Nb₂V₃Mn intermetallic [R-3m, no. 166]; r²SCAN; magnetic moment 0.00 μB/formula unit
Ta₅Mn₃ intermetallic [P4/mmm, no. 123]; r²SCAN; magnetic moment 0.00 μB/formula unit
Hf₃Se₄ (hafnium selenide) [Pnnm, no. 58]; r²SCAN+rVV10; magnetic moment 0.00 μB/formula unit
chalcopyrite ZnSiAs2 [I-42d]; r²SCAN+rVV10; magnetic moment 0.00 μB/formula unit